## KTa<sub>0.5</sub>Nb<sub>0.5</sub>O<sub>3</sub>/K<sub>0.5</sub>Ag<sub>0.5</sub>TaO<sub>3</sub> on SrTiO<sub>3</sub>(001)
a dielectric-dependent hybrid+SOC results
remark: this method failed a lab check: barrier for electrons
ΔE<sub>c</sub> (K<sub>0.5</sub>Ag<sub>0.5</sub>TaO<sub>3</sub> relative to KTa<sub>0.5</sub>Nb<sub>0.5</sub>O<sub>3</sub>): 0.474 eV

## an amorphous solid of 12.0% As, 33.0% Ge, 55.0% Se by atoms
r2SCAN+rVV10 results
remark: a learned potential made the glass
average Z*(As): 0.62 e
average Z*(Ge): 2.25 e
average Z*(Se): -1.48 e

## rhombohedral Ge<sub>11</sub>Si [R3, rhombohedral], neutral germanium vacancy (V<sub>Ge</sub>) (site 6 of 7), in the silicon-rich limit, using a cell of 48 atoms
LDA results
remark: doubtful: it includes the strain energy of another functional's geometry
formation energy: 2.47 eV

## Sn6SiO8 [P21]
r2SCAN results
heat of formation: -1.69 eV/atom

## trigonal Cd<sub>2</sub>HgZnTe<sub>4</sub> (cadmium mercury zinc telluride) [P3m1, trigonal], [0001]–[11-20] shear strain: +6.75%
PET-OMAD-S (machine-learned potential) results
lowest zone-centre optic mode frequency (negative when imaginary): 18.54 cm⁻¹

## tetragonal Cu<sub>2</sub>MnSiS<sub>4</sub> [I-42m, tetragonal]
r2SCAN and PBEsol+U results
largest ω<sub>LO</sub> among the polar modes: 522 cm⁻¹

## monoclinic HfO<sub>2</sub>, magnesium-strontium pair (Mg<sub>Hf</sub>–Sr<sub>Hf</sub>)
PBE0 results
remark: the host may rearrange around Mg_Hf–Sr_Hf(0); the host may rearrange around Sr_Hf(0)
complex binding energy ((Mg<sub>Hf</sub>–Sr<sub>Hf</sub>)<sup>0</sup> from Mg<sub>Hf</sub><sup>0</sup> + Sr<sub>Hf</sub><sup>0</sup>, energy cost of separating the pair): 1.32 eV

## rhombohedral Li<sub>4</sub>Mn<sub>3</sub>FeO<sub>8</sub> (lithium manganese iron oxide) [R-3m, rhombohedral]
r2SCAN+U results
energy above the convex hull: 69 meV/atom
calculated density: 4.29 g/cc

## Mg6InBi [P4/mmm]
r2SCAN results
energy width ΔE of the hyperbolic window: 0.00 eV
average interband ε₂ between 800 and 2500 nm: 35

## rhombohedral BaSr<sub>2</sub>Pt<sub>7</sub>B<sub>2</sub> (barium strontium platinum boride) [R-3m, rhombohedral]
r2SCAN results
V<sub>zz</sub> at the Ba nucleus: 26.8 ×10²¹ V/m²
electric field gradient asymmetry η at the barium nucleus: 0.00
size of the Ba NMR quadrupolar coupling C<sub>Q</sub>: 153 MHz
frequency of the uppermost Ba NQR line: 76.4 MHz
V<sub>zz</sub> at the Sr nucleus: 0.00 ×10²¹ V/m²

## tetragonal Mg<sub>2</sub>RuO<sub>4</sub> (magnesium ruthenium oxide) [P4<sub>1</sub>22, tetragonal]
r2SCAN results
computed direct band gap: 0.58 eV

## orthorhombic TiO<sub>2</sub> (titanium oxide) [Pna2<sub>1</sub>, orthorhombic]
HISS results
computed E<sub>g</sub>: 5.87 eV
experiment: TiO2 (phase not stated): band gap = 3.3 eV

## hexagonal ScIr<sub>3</sub>B<sub>4</sub> (scandium iridium boride) [P6<sub>3</sub>/m, hexagonal]
r2SCAN+SOC results
remark: The undoped crystal's own electrons and holes change the coefficient by 10 μV/K or more up to 10²¹ per cm³ at 300 K, up to 10²¹ at 600 K and up to 10²¹ at 900 K, and the second set's often at heavier doping and lower temperature too. Those values hang on the overlap, and on giving electrons and holes the same relaxation time. r2SCAN can close a real gap. HSE06 gives these bands no gap
Seebeck coefficient S (undoped, DOS scattering, 300 K): 30 μV K⁻¹
Seebeck coefficient S (undoped, DOS scattering, 600 K): 35 μV K⁻¹
Seebeck coefficient S (undoped, DOS scattering, 900 K): 24 μV K⁻¹

## tetragonal Zn<sub>2</sub>GeSiP<sub>4</sub> [I-4, tetragonal], substitutional oxygen on the phosphorus site (O<sub>P</sub>)
r2SCAN with HSE06 band edges results
E<sub>ZPL</sub> (hole capture, initial charge -1): 0.99 eV
relaxation energy E<sub>rel</sub> (hole capture, initial charge -1): 0.38 eV
average vibrational quantum for hole capture by a center of charge -1: 29 meV
lower bound on the HR factor for hole capture at charge -1: 13.0
ΔE<sub>b</sub> (classical, nonradiative hole capture, q = -1): 0.24 eV
luminescence peak if a centre of charge -1 captures a hole radiatively: 0.61 eV

## orthorhombic Sr<sub>4</sub>AlGe<sub>3</sub> (strontium aluminum germanide) [Pmm2, orthorhombic]
r2SCAN results
G: 29.9 GPa
Young's modulus: 71.8 GPa
Poisson coefficient: 0.20
calculated density: 4.14 g/cc
incompressibility K: 39.8 GPa
universal anisotropy index (5G_V/G<sub>R</sub> + K<sub>V</sub>/K<sub>R</sub> − 6): 0.14

## Cr3MnO8 [Cm]
HISS results
largest local magnetic moment (spin contribution): 2.760 Bohr magnetons